KAgO2 (potassium silver oxide) [Pmmm]; LDA; volume: 14.6 A^3/atom
anhydrite (CaO4S), vacant Ca site; HSE06 (remark: further charges may be stable); charge-state transition level (0/1-) referenced to the VBM: 1.16 eV; charge-state transition level (0/1-) under the CBM: 6.93 eV; charge-state transition level (1-/2-) referenced to the VBM: 1.49 eV; charge-state transition level (1-/2-) under the CBM: 6.60 eV
P3_121 GeO2(01-11)/I-43d Bi4Ge3O12(100) stack, coincidence cell 2; r2SCAN+rVV10; minimum interfacial distance: 1.69 Å
Mo3FeB3 (molybdenum iron boride) [Cmcm]; r²SCAN; resistivity × MFP, worst axis: 15.3 ×10⁻¹⁶ Ω m²; degree of transport spin polarisation: -17 %
Zr3Fe3CuGe2 (zirconium iron copper germanide) [P-62m]; r²SCAN; Zr 4d projected DOS at the Fermi level (states/eV per Zr atom): 0.46; Fe 3d projected DOS at the Fermi level (states/eV per Fe atom): 0.39; Cu 3d projected DOS at the Fermi level (states/eV per Cu atom): 0.081; Ge 4s projected DOS at the Fermi level (states/eV per Ge atom): 0.007; Ge 4p projected DOS at the Fermi level (states/eV per Ge atom): 0.12
Ni3Ge4 [C2/m]; r²SCAN; reflectance at a wavelength of 450 nm: 52 %; reflectance at a wavelength of 550 nm: 55 %; reflectance at a wavelength of 633 nm: 56 %; reflectance at a wavelength of 650 nm: 56 %
La2RuPt3Ge4 (lanthanum ruthenium platinum germanide) [P-4m2]; r²SCAN; principal EFG component Vzz at the La site: 3.87 ×10²¹ V/m²; η of the EFG at La: 0.32; La NQCC (absolute value): 19.3 MHz; max. NQR freq. (La): 4.08 MHz; η of the EFG at Ru: 0.00
Ba2AgNpSe5 (barium silver neptunium selenide) [Cmc2_1]; r2SCAN+rVV10; minimum silver–selenium bond distance d_min: 2.56 Å; minimum neptunium–selenium bond distance d_min: 2.69 Å; minimum barium–selenium bond distance d_min: 3.15 Å
Ta4CoSi [I422], -0.8% uniaxial strain along [110]; r²SCAN; lattice constant a: 6.136 Å; unit-cell parameter c: 4.985 Å; ρ_calc: 14.35 g/cm^3; average distance from each atom to its closest neighbor: 2.577 Å; shortest Co–neighbor distance in the first coordination shell: 2.493 Å; longest center-to-vertex distance in the Co coordination polyhedron: 2.627 Å
intermetallic La2PdCu [Amm2]; r²SCAN; σ_abs/V for a small spherical nanoparticle in water at λ = 400–700 nm: 22 μm²/μm³; σ_abs/V for a small spherical nanoparticle in water at λ = 700–1350 nm: 6.8 μm²/μm³
CHgN2 [P2_1/c], +2.4% uniaxial strain along [001], other dimensions held; r2SCAN+rVV10; computed electronic band gap: 2.22 eV
R-3c Al2O3(0001)/P-3m1 SrMg2Sb2(0001); r2SCAN+rVV10 with HSE06 band edges; hole barrier from the film into the substrate: -4.39 eV; electron barrier from the substrate into the film: 2.51 eV
SrLaO4 (strontium lanthanum oxide) [Cm], +2.25% biaxial strain in the (100) plane; PET-OMat-S (machine-learned potential); lowest Γ-point phonon frequency excluding acoustic modes (imaginary reported as negative): 96.71 cm^-1
CoO6SeSr [C2]; r2SCAN+U; paramagnetic Curie temperature θp: 3.2 K
Mg2N4PV [Fmm2]; MS-B86bl; net spin moment: 0.00 μB per atom
blue gold (AuIn2); r²SCAN; averaged Au self-IFC: 93 N/m; averaged In self-IFC: 77 N/m
Al3Sc(111) deposited on rock salt-structured CaO(001); r2SCAN+rVV10 (remark: this method failed a lab check: a work of adhesion's change between two substrates); interface separation energy: 0.86 J/m2; effective work of adhesion min(W_sep, 2γ_metal): 0.86 J/m2; wetting angle: 115 °
MgLi2SnS4 (magnesium lithium tin sulfide) [I-42m]; HSE06; computed electronic band gap: 3.38 eV
LiCa2CoN2 (lithium calcium cobalt nitride) [P4_2/mnm]; r²SCAN; DOS effective mass md* of the conduction band: 4.6 m₀; conduction-band effective DOS at 300 K: 2.5e+20 cm⁻³; ΔE to next CB (same spin): 0.00 eV; E_CBM(opposite spin) − E_CBM: 0.12 eV; effective hole mass: 6.3 m₀; hole DOS mass mdh: 6.8 m₀
FeB-type MnB [Pnma], B migration by the vacancy mechanism, path: the easiest; r2SCAN on a learned potential's paths; Em: 1.13 eV
TiN(100)/single-layer phosphorene; r2SCAN+rVV10; unrelaxed work of separation W_sep: 0.971 J/m2; interface distance d: 2.89 Å; work function Φ of the contact: 2.85 eV; change in vacuum level upon adsorption of the 2D material: 1.40 eV
Y2NiO4 [I4/mmm]; HSE06; formation energy from the elements: -2.87 eV per atom
MnTaO5 [Pnma]; HSE06; computed electronic band gap: 2.86 eV
CdTe (cadmium telluride) [P6_422], I at the Te position; r2SCAN+rVV10 with HSE06 band edges; charge-state transition level (1+/0) referenced to the VBM: 0.92 eV; charge-state transition level (1+/0) under the CBM: 0.00 eV [experimental value: CdTe (F-43m): defect level below the conduction band 14.8 meV, or 0.0148 eV (for I, donor, Te site, Hall effect)]